DFT results

GeSb₄S₇ (#164), (0001) biaxial strain, ε = +1.5%; r2SCAN+rVV10; (0001) out-of-plane strain: -1.388 %
MoGa₂ (#180), (0001) biaxial strain, ε = +0.75%; DFT (r2SCAN); (0001) out-of-plane strain: -0.290 %
Ba₂SrAs₂ (#164), (0001) biaxial strain, ε = +1.5%; hybrid DFT (HSE06); (0001) out-of-plane strain: -1.498 %